DFT results

r²SCAN gives LaIr4Ge3P9 (R3) a crystal density of 8.38 g/cm³, an E_compound − E_competing phases of -1 meV/atom and a cohesion energy of 5.19 eV atom⁻¹.
a learned potential gives amorphous Ge29Se45.4S25.6 a density (d) of 3.357 g/cm³, a number density of 31.04 atoms/nm³ and a MCN of 2.584.
r²SCAN+rVV10 predicts that F6MgSi (No. 148) has a crystal density of 3.21 g/cm³, an E_compound − E_competing phases of -73 meV/atom and a cohesion energy of 5.14 eV atom⁻¹.
r²SCAN gives Ba3HNb8O13 (No. 65) a crystal density of 6.78 g/cm³, an E_compound − E_competing phases of 38 meV/atom, a cohesion energy of 6.47 eV atom⁻¹ and an electronic DOS g(EF) of 0.20 per eV per atom.
r²SCAN+rVV10 gives In5Se8 (No. 216) a crystal density of 5.77 g/cm³.
r²SCAN+rVV10 gives amorphous La36.2Hf3.1O60.6 (remark: a learned potential made the glass) a volumetric mass density of 6.48 g/cm³.
r²SCAN+rVV10 gives amorphous Al71Si15Ca14 oxide (remark: a learned potential made the glass) a volumetric mass density of 2.94 g/cm³.
r²SCAN gives CaO3Pd (No. 62) a crystal density of 5.65 g/cm³, an E_compound − E_competing phases of 41 meV/atom and a cohesion energy of 4.58 eV atom⁻¹.
r²SCAN+rVV10 predicts that amorphous Y32.1Si6.6O61.3 (remark: a learned potential made the glass) has a volumetric mass density of 4.75 g/cm³.
r²SCAN+U gives LuCoO3 (P63cm) a crystal density of 8.00 g/cm³, an E_compound − E_competing phases of 78 meV/atom and an electronic DOS g(EF) of 0.03 per eV per atom.
GGA-PBEsol gives La5O12Si2 (No. 12) a crystal density of 5.853 g/cm³, a nearest-neighbor distance averaged over all atoms of 2.075 Å, a unit-cell edge length a of 12.58 Å, a b lattice parameter of 5.777 Å, a unit cell dimension c of 7.706 Å and an angle between the a and c axes of the conventional cell of 107.2 degrees.
r²SCAN+rVV10 gives ordered MgTe0.25Se0.5S0.25 (No. 25) a crystal density of 3.23 g/cm³, an E_compound − E_competing phases of 51 meV/atom and a cohesion energy of 3.65 eV atom⁻¹.
r²SCAN+rVV10 predicts that MnRhAsO (P4/nmm) has a crystal density of 6.02 g/cm³.
r²SCAN gives Fe2Zn (Cmcm) a crystal density of 7.96 g/cm³, an E_compound − E_competing phases of 51 meV/atom, a cohesion energy of 3.56 eV atom⁻¹ and an electronic DOS g(EF) of 0.51 per eV per atom.
r²SCAN+rVV10 predicts that amorphous ITZO (Sn:In:Zn = 74:15:11) (remark: a learned potential made the glass) has a volumetric mass density of 6.57 g/cm³.
r²SCAN gives Au4SnZn3 (No. 229) a crystal density of 13.43 g/cm³, a nearest-neighbor distance averaged over all atoms of 2.808 Å, a unit-cell edge length a of 6.485 Å and an average distance from the Zn site to its 8 nearest neighbors of 2.808 Å.